DFT results

At the r²SCAN level, Ruddlesden–Popper Ba<sub>3</sub>Sn<sub>2</sub>O<sub>7</sub> shows an entropy of lattice vibrations at 50 K of 24 J/(mol K), an entropy of lattice vibrations at 100 K of 89 J/(mol K), an entropy of lattice vibrations at 200 K of 211 J/(mol K), an entropy of lattice vibrations at 298 K of 305 J/(mol K), an entropy of lattice vibrations at 600 K of 494 J/(mol K) and an entropy of lattice vibrations at 1000 K of 642 J/(mol K).
According to r²SCAN, orthorhombic Ca<sub>2</sub>BN<sub>2</sub>H [Pnma] has an entropy of lattice vibrations at 50 K of 4.8 J/(mol K), an entropy of lattice vibrations at 100 K of 22.8 J/(mol K), an entropy of lattice vibrations at 200 K of 64.2 J/(mol K), an entropy of lattice vibrations at 298 K of 99.6 J/(mol K), an entropy of lattice vibrations at 600 K of 179.4 J/(mol K) and an entropy of lattice vibrations at 1000 K of 247.8 J/(mol K).
At the r²SCAN level, PuNi3-type YNi<sub>3</sub> shows an entropy of lattice vibrations at 50 K of 9.2 J/(mol K), an entropy of lattice vibrations at 100 K of 38.4 J/(mol K), an entropy of lattice vibrations at 200 K of 90.8 J/(mol K), an entropy of lattice vibrations at 298 K of 127.2 J/(mol K), an entropy of lattice vibrations at 600 K of 194.4 J/(mol K) and an entropy of lattice vibrations at 1000 K of 244.8 J/(mol K).
According to r²SCAN, orthorhombic K<sub>2</sub>Zn<sub>2</sub>Be<sub>2</sub>Si<sub>3</sub>O<sub>11</sub> [Imma] has an entropy of lattice vibrations at 50 K of 26 J/(mol K), an entropy of lattice vibrations at 100 K of 94 J/(mol K), an entropy of lattice vibrations at 200 K of 230 J/(mol K), an entropy of lattice vibrations at 298 K of 348 J/(mol K), an entropy of lattice vibrations at 600 K of 622 J/(mol K) and an entropy of lattice vibrations at 1000 K of 854 J/(mol K).
According to r²SCAN, inverse spinel Zn<sub>2</sub>SnO<sub>4</sub> [Imma] has an entropy of lattice vibrations at 50 K of 8.4 J/(mol K), an entropy of lattice vibrations at 100 K of 33.6 J/(mol K), an entropy of lattice vibrations at 200 K of 91.0 J/(mol K), an entropy of lattice vibrations at 298 K of 140.0 J/(mol K), an entropy of lattice vibrations at 600 K of 247.1 J/(mol K) and an entropy of lattice vibrations at 1000 K of 332.5 J/(mol K).
According to r²SCAN, orthorhombic In<sub>2</sub>IrO<sub>6</sub> [Pnnm] has an entropy of lattice vibrations at 50 K of 16.2 J/(mol K), an entropy of lattice vibrations at 100 K of 51.3 J/(mol K), an entropy of lattice vibrations at 200 K of 124.2 J/(mol K), an entropy of lattice vibrations at 298 K of 185.4 J/(mol K), an entropy of lattice vibrations at 600 K of 320.4 J/(mol K) and an entropy of lattice vibrations at 1000 K of 429.3 J/(mol K).
According to r²SCAN, rhombohedral Pd<sub>3</sub>Se<sub>2</sub> [R32] has an entropy of lattice vibrations at 50 K of 21.5 J/(mol K), an entropy of lattice vibrations at 100 K of 67.5 J/(mol K), an entropy of lattice vibrations at 200 K of 138.5 J/(mol K), an entropy of lattice vibrations at 298 K of 185.0 J/(mol K), an entropy of lattice vibrations at 600 K of 270.5 J/(mol K) and an entropy of lattice vibrations at 1000 K of 333.5 J/(mol K).
As measured, CaCrO4 (I41/amd) has a standard entropy of 134 J/(mol K) (tetragonal). At the r²SCAN level, tetragonal CaCrO<sub>4</sub> [I4<sub>1</sub>/amd] shows an entropy of lattice vibrations at 50 K of 7.8 J/(mol K), an entropy of lattice vibrations at 100 K of 31.2 J/(mol K), an entropy of lattice vibrations at 200 K of 80.4 J/(mol K), an entropy of lattice vibrations at 298 K of 120.0 J/(mol K), an entropy of lattice vibrations at 600 K of 206.4 J/(mol K) and an entropy of lattice vibrations at 1000 K of 277.8 J/(mol K).
At the r²SCAN+rVV10 level, orthorhombic Ba<sub>2</sub>SnSb<sub>2</sub> [Cmc2<sub>1</sub>] shows an entropy of lattice vibrations at 50 K of 51.0 J/(mol K), an entropy of lattice vibrations at 100 K of 115.5 J/(mol K), an entropy of lattice vibrations at 200 K of 195.5 J/(mol K), an entropy of lattice vibrations at 298 K of 243.5 J/(mol K), an entropy of lattice vibrations at 600 K of 330.0 J/(mol K) and an entropy of lattice vibrations at 1000 K of 393.5 J/(mol K).
At the r²SCAN+U+rVV10 level, Ni(BF4)2 [C2/c] shows an entropy of lattice vibrations at 50 K of 25 J/(mol K), an entropy of lattice vibrations at 100 K of 69 J/(mol K), an entropy of lattice vibrations at 200 K of 151 J/(mol K), an entropy of lattice vibrations at 298 K of 217 J/(mol K), an entropy of lattice vibrations at 600 K of 367 J/(mol K) and an entropy of lattice vibrations at 1000 K of 496 J/(mol K).
At the r²SCAN level, tetragonal Ti<sub>4</sub>TaN<sub>4</sub> [I4/m] shows an entropy of lattice vibrations at 50 K of 4.5 J/(mol K), an entropy of lattice vibrations at 100 K of 28.8 J/(mol K), an entropy of lattice vibrations at 200 K of 91.8 J/(mol K), an entropy of lattice vibrations at 298 K of 151.2 J/(mol K), an entropy of lattice vibrations at 600 K of 284.4 J/(mol K) and an entropy of lattice vibrations at 1000 K of 393.3 J/(mol K).
According to r²SCAN+rVV10, orthorhombic K<sub>2</sub>Na(CO<sub>3</sub>)(HCO<sub>3</sub>)·2H<sub>2</sub>O [Pnma] has an entropy of lattice vibrations at 50 K of 32 J/(mol K), an entropy of lattice vibrations at 100 K of 106 J/(mol K), an entropy of lattice vibrations at 200 K of 230 J/(mol K), an entropy of lattice vibrations at 298 K of 324 J/(mol K), an entropy of lattice vibrations at 600 K of 531 J/(mol K) and an entropy of lattice vibrations at 1000 K of 715 J/(mol K).